- Al2SSe2 in Imm2: PBEsol lowest optical phonon at the zone centre (negative if imaginary) 84.75 cm⁻¹, mean electronic relative permittivity 5.797, mean linear thermal expansion coefficient at 300 K 8.658 10⁻⁶/K, mean Grüneisen parameter at 300 K 0.500, heat capacity at constant pressure at 300 K 110.60 J/(mol K), entropy at 298.15 K 148.90 J/(mol K)
- NbSe4 in P4/mcc: PBEsol lowest optical phonon at the zone centre (negative if imaginary) 93.33 cm⁻¹, mean linear thermal expansion coefficient at 300 K 11.95 10⁻⁶/K, mean Grüneisen parameter at 300 K 1.113, heat capacity at constant pressure at 300 K 120.45 J/(mol K), entropy at 298.15 K 174.60 J/(mol K)
- Sr2Pd4GaAs3 in P-4m2: r2SCAN energy above hull 66 meV/atom, cohesive energy 3.97 eV/atom, states at Fermi level 0.56 per eV per atom, unenhanced Sommerfeld coefficient 13.2 mJ/(mol K²), density 7.51 g/cm³
- MgZnS2 in P-4m2: r2SCAN, harmonic, at constant volume harmonic heat capacity at 298 K by r2SCAN 88.4 J/(mol K)
- PdS2 in Pnnm: PBEsol+DMFT electronic heat capacity coefficient γ 4.320 mJ/(mol K²)
- La2HfIr4Si3 in P-4m2: r2SCAN energy above hull 25 meV/atom, cohesive energy 6.76 eV/atom, states at Fermi level 0.38 per eV per atom, unenhanced Sommerfeld coefficient 8.9 mJ/(mol K²), density 11.72 g/cm³, formation energy with spin-orbit coupling -1.075 eV/atom
- Ru4Rh3Co in Pm: PBEsol+DMFT electronic heat capacity coefficient γ 33.944 mJ/(mol K²)
- Sc3S in Cmcm: r2SCAN volume at 300 K 20.26 Å³/atom, density at 300 K 3.42 g/cm³, static bulk modulus 73 GPa, bulk modulus at 0 K 71 GPa, bulk modulus at 300 K 69 GPa, heat capacity at constant pressure at 300 K 95.6 J/(mol K)